First-principles data

1. rock-salt BaO [Fm-3m], +1% biaxial strain in the (110) plane, other dimensions held: hybrid DFT (HSE06) computed direct gap E_g,dir 3.389 eV, strain-induced change in total energy 1.710 meV per atom, mean in-plane stress (negative in compression) 1.196 GPa; vs expt.: unstrained BaO (NaCl type, Fm-3m): smallest direct gap 3.98 eV (single crystal, 2 K, direct gap at X point)
2. trigonal F2O6P2Zr [#164]: OFR2 computed direct gap E_g,dir 4.295 eV
3. chalcopyrite N2SnZn [#122], at 5 GPa: hybrid DFT (HSE06) computed direct gap E_g,dir 1.329 eV
4. cubic F6K2NNa [#225]: hybrid DFT (HSE06) computed direct gap E_g,dir 4.380 eV, orientationally averaged effective hole mass (harmonic average) 6.253 mₑ